Calculated properties

Calculations on PtCu5 (space group P4/mmm, #123) with PBEsol yield a unit cell volume of 72.14 Å³ and a number of atoms in the cell of 6. With r2SCAN, we obtain for BaAlH5 (space group Pmn21, #31) a unit cell volume (Z = 2) of 196.6 Å³. With r2SCAN, we obtain for MgFe2O4 (space group Fd-3m) a unit cell volume (56 atoms) of 602.0 Å³. Calculations on AlCu (space group R-3m, #166) with MACE-MPA-0 (machine-learned potential) yield a unit cell volume (hexagonal axes, Z = 6) of 166.9 Å³. With PBE, we obtain for SmRhSe3 (space group Pnma, #62) a unit cell volume of 429.8 Å³ and a number of atoms in the cell of 20. Calculations on CsRuIr2As3 (space group C2) with r2SCAN yield a unit cell volume (28 atoms) of 737.5 Å³. Calculations on NaGaAsH (space group P63mc) with PBEsol yield a unit cell volume (8 atoms) of 147.4 Å³. Calculations on MnCoOS (space group Cm, #8) with PBE yield a unit cell volume of 109.5 Å³ and a number of formula units Z of 2. Calculations on Hf2(CN2)N2 (space group P-3m1) with r2SCAN yield a unit cell volume (Z = 1) of 86.03 Å³. Calculations on KReO4 (potassium perrhenate) (space group I-42m, #121) with r2SCAN yield a unit cell volume of 226.6 Å³, a number of atoms in the cell of 12 and a volume per atom of 18.88 Å³. With SevenNet-l3i5 (machine-learned potential), we obtain for ordered RuGe0.5Si0.5 (space group P21, #4) a unit cell volume of 112.4 Å³ and a number of atoms in the cell of 8. Calculations on SrSc2O4 (space group Cmcm) with r²SCAN+U yield a unit cell volume of 352.0 Å³, a number of atoms in the cell of 28 and a volume per atom of 12.57 Å³.